Computed values

inverse spinel Ga2MgO4 (space group Imma, #74), Si_Ga center, crystallographic site 4e at (0, 0.25, 0.63), synthesis conditions most favoring the defect | r²SCAN with HSE06 band edges | formation energy with Fermi level at valence band top (charge +1) -2.95 eV | formation energy with Fermi level at valence band top (charge 0) 1.56 eV
Zr2S (space group P-3m1) | SevenNet-l3i5 (machine-learned potential) | lowest optical phonon at the zone centre (negative if imaginary) 139.3 cm⁻¹